Simulation summary

1. Sr2GeS4 [#11]: PET-MAD-S 1.6 (machine-learned potential) volume 25.3 Å³ per atom
2. melt-quenched amorphous GeSbTeSe (atomic ratio Ge:Sb:Te:Se = 22:20:33:25): r²SCAN with HSE06's shift (remark: a learned potential made the glass; this method failed a lab check: Tauc gap, between like materials) calculated Tauc gap 0.897 eV